Computed values

* orthorhombic GdF₃: DFT (r2SCAN) vibrational entropy (50 K) 6.0 J/(mol K), vibrational entropy (100 K) 24.8 J/(mol K), vibrational entropy (200 K) 65.6 J/(mol K), vibrational entropy (298 K) 98.4 J/(mol K), vibrational entropy (600 K) 162.8 J/(mol K), vibrational entropy (1000 K) 212.8 J/(mol K) [lab value: standard entropy = 114.8 J/(mol K) (298.15 K)]